DFT results

[DFT-LDA] Pt2In3 (P-3m1, No. 164): V/N = 19.4 Å³/atom
[WC] LiCdSb (P63mc): V/N = 23.5 Å³/atom
[HSE03+SOC] Ba4AgZn (P4/mmm, No. 123): V/N = 44.8 Å³/atom
[r2SCAN+rVV10] Mn3FeGe2 (Ibam, No. 72): V/N = 14.4 Å³/atom